Calculated properties

| Crystal | Symmetry | Theory | Remark | Result | lab value |
|---|---|---|---|---|---|
| K3NpF6 | P2_1/c | r2SCAN+U | - | energy above the hull (EAH) 55 meV per atom; ρ 3.96 g/cm^3 | - |
| Dion–Jacobson layered perovskite RbPb2Nb3O10 | - | r2SCAN | - | energy above the hull (EAH) 12 meV per atom; cohesive energy 5.86 eV per atom; ρ 6.54 g/cm^3; heat of formation with spin-orbit effects included -2.435 eV per atom | - |
| Rb3NbSe4 | I-43m | r2SCAN+rVV10 | - | energy above the hull (EAH) 50 meV per atom; cohesive energy 3.80 eV per atom; ρ 3.96 g/cm^3 | - |
| Cs4AgCd3F12 | I4/mmm | r2SCAN | - | energy above the hull (EAH) 19 meV per atom; cohesive energy 3.52 eV per atom; ρ 5.58 g/cm^3 | - |
| AgMnBr5 | P1 | r2SCAN+U+rVV10 | - | energy above the hull (EAH) 117 meV per atom; ρ 4.56 g/cm^3 | - |
| hafnium fluoride | C2/c | r2SCAN | - | energy above the hull (EAH) 6 meV per atom; cohesive energy 6.05 eV per atom; ρ 7.02 g/cm^3; heat of formation with spin-orbit effects included -4.065 eV per atom | cohesive energy 5.97 eV per atom (heats of formation), density 7.1 g/cm³ (monoclinic, 298 K), formation enthalpy -461.4 kcal/mol (monoclinic, 298 K) |
| K2ScPuS4 | P2/m | r2SCAN+rVV10 | - | energy above the hull (EAH) 20 meV per atom; cohesive energy 4.75 eV per atom; ρ 4.15 g/cm^3; heat of formation with spin-orbit effects included -1.987 eV per atom | - |
| KNiU2S4 | Cmcm | r2SCAN | - | energy above the hull (EAH) 17 meV per atom; cohesive energy 5.14 eV per atom; ρ 6.39 g/cm^3; heat of formation with spin-orbit effects included -1.592 eV per atom | - |
| NaUF5·H2O | P21/c | r2SCAN+U | - | energy above the hull (EAH) 2 meV per atom; ρ 5.37 g/cm^3 | - |
| C11H4F3NS | P-1 | r2SCAN+rVV10 | - | energy above the hull (EAH) 290 meV per atom; cohesive energy 5.50 eV per atom; ρ 1.79 g/cm^3 | - |
| RbLi(BH4)2 | Cmc2_1 | r2SCAN | - | energy above the hull (EAH) 9 meV per atom; cohesive energy 3.19 eV per atom; ρ 1.62 g/cm^3 | - |
| SrPuN2 | P6_3/mmc | r2SCAN | - | energy above the hull (EAH) 8 meV per atom; cohesive energy 4.97 eV per atom; ρ 9.07 g/cm^3; heat of formation with spin-orbit effects included -1.315 eV per atom | - |
| Cs3Bi7Se12 | Cm | r2SCAN+rVV10 | - | energy above the hull (EAH) 3 meV per atom; cohesive energy 3.12 eV per atom; ρ 6.43 g/cm^3; heat of formation with spin-orbit effects included -0.638 eV per atom | - |
| In2GaNpCl6 | R3 | r2SCAN+U | - | energy above the hull (EAH) 100 meV per atom; ρ 3.80 g/cm^3 | - |
| YIn2PuSe4 | P2/m | r2SCAN+rVV10 | - | energy above the hull (EAH) 61 meV per atom; cohesive energy 4.41 eV per atom; ρ 6.36 g/cm^3; heat of formation with spin-orbit effects included -1.379 eV per atom | - |
| Ba2Co(AsO4)2 | P-1 | r2SCAN+U | - | energy above the hull (EAH) 37 meV per atom; ρ 4.74 g/cm^3 | - |
| LiScPaS4 | Imma | r2SCAN | - | energy above the hull (EAH) 46 meV per atom; cohesive energy 5.33 eV per atom; ρ 4.09 g/cm^3; heat of formation with spin-orbit effects included -1.933 eV per atom | - |
| CuRhCl4 | P-1 | r2SCAN+rVV10 | - | energy above the hull (EAH) 11 meV per atom; cohesive energy 3.36 eV per atom; ρ 4.22 g/cm^3 | - |
| C6H4F8N2P4 | P-1 | r2SCAN+rVV10 | - | energy above the hull (EAH) 216 meV per atom; cohesive energy 4.71 eV per atom; ρ 2.01 g/cm^3 | - |
| TlGaUBr6 | P-31c | r2SCAN+U | - | energy above the hull (EAH) 107 meV per atom; ρ 4.71 g/cm^3 | - |
| thallium monochloride | Cmcm | r2SCAN+rVV10 | - | energy above the hull (EAH) 14 meV per atom; cohesive energy 3.03 eV per atom; ρ 6.78 g/cm^3; heat of formation with spin-orbit effects included -1.115 eV per atom | TlCl (CsCl type (B2), Pm-3m): density 7 g/cm³; TlCl (CsCl type, Pm-3m): formation enthalpy -204 kJ/mol; TlCl (Pm-3m): cohesive energy 117.5 kcal/mol (298 K) |
| C14H15Br2NO | P-1 | r2SCAN+rVV10 | - | energy above the hull (EAH) 197 meV per atom; cohesive energy 4.77 eV per atom; ρ 1.93 g/cm^3 | - |
| Tl2InPuCl8 | P2/m | r2SCAN+rVV10 | - | energy above the hull (EAH) 91 meV per atom; cohesive energy 3.46 eV per atom; ρ 4.72 g/cm^3; heat of formation with spin-orbit effects included -1.625 eV per atom | - |
| Cs2GeTe2S | C2/m | r2SCAN+rVV10 | - | energy above the hull (EAH) 17 meV per atom; cohesive energy 3.20 eV per atom; ρ 4.22 g/cm^3; heat of formation with spin-orbit effects included -0.914 eV per atom | - |
| K2TeF6 | P31c | r2SCAN | - | energy above the hull (EAH) 0.0 meV per atom; cohesive energy 3.69 eV per atom; ρ 3.61 g/cm^3; heat of formation with spin-orbit effects included -2.654 eV per atom | - |
| Ca3IrO6 | R-3 | r2SCAN | - | energy above the hull (EAH) 0.0 meV per atom; cohesive energy 5.41 eV per atom; ρ 4.91 g/cm^3; heat of formation with spin-orbit effects included -2.373 eV per atom | - |
| quadruple perovskite TbCu3Fe4O12 | - | r2SCAN+U | 4f levels left out | energy above the hull (EAH) 41 meV per atom; ρ 6.35 g/cm^3; total moment (4f moments not included) 0.00 μB per formula unit | - |
| Ca3Tb2PuN6 | C2/m | r2SCAN | 4f levels left out | energy above the hull (EAH) 4 meV per atom; ρ 7.19 g/cm^3; total moment (4f moments not included) 2 μB per formula unit | - |
| rubidium hexafluorozirconate | Cmcm | r2SCAN | - | energy above the hull (EAH) 0.0 meV per atom; cohesive energy 5.06 eV per atom; ρ 4.39 g/cm^3 | - |
| C7H10N2O2 | P-1 | r2SCAN+rVV10 | - | energy above the hull (EAH) 112 meV per atom; cohesive energy 4.75 eV per atom; ρ 1.50 g/cm^3 | - |
| Na4Cr3VO8 | R-3m | r2SCAN+U | - | energy above the hull (EAH) 5 meV per atom; ρ 4.32 g/cm^3 | - |
| K2NaMnBr5 | Cmc21 | r2SCAN+U+rVV10 | - | energy above the hull (EAH) 29 meV per atom; ρ 3.45 g/cm^3 | - |